Calculated properties

Compound; Space group; Theory; Result
Ti3Ni4As4; Pm; r2SCAN meta-GGA; "E above hull 0.0 meV per atom; cohesive energy of the solid 4.77 eV per atom; N(EF) 0.21 per eV per atom; bare linear specific-heat coefficient γb 5.4 mJ/(mol K²); volumetric mass density 7.07 g/cm3"
Zr2AlN; R-3m; DFT (PBEsol); "lowest optical phonon frequency at Γ (imaginary shown as negative) 143.0 cm-1; directionally averaged linear coefficient of thermal expansion (CTE) at 300 K 7.417 ppm/°C; overall Grueneisen parameter (T = 300 K) 1.474; Cp (300 K) 86.76 J/(mol K); entropy (298.15 K) 95.76 J/(mol K)"
CaIn2O4; Pnma; r2SCAN meta-GGA; "lattice vibrational entropy at 50 K 8.4 J/(mol K); lattice vibrational entropy at 100 K 35.0 J/(mol K); lattice vibrational entropy at 200 K 96.6 J/(mol K); lattice vibrational entropy at 298 K 149.1 J/(mol K); lattice vibrational entropy at 600 K 257.6 J/(mol K); lattice vibrational entropy at 1000 K 343.7 J/(mol K)"
Bi2NiGaO6; R3; r2SCAN+U; "heat capacity at constant volume (50 K) 39 J/(mol K); heat capacity at constant volume (100 K) 93 J/(mol K); heat capacity at constant volume (200 K) 171 J/(mol K); heat capacity at constant volume (298 K) 206 J/(mol K); heat capacity at constant volume (600 K) 237 J/(mol K); heat capacity at constant volume (1000 K) 245 J/(mol K)"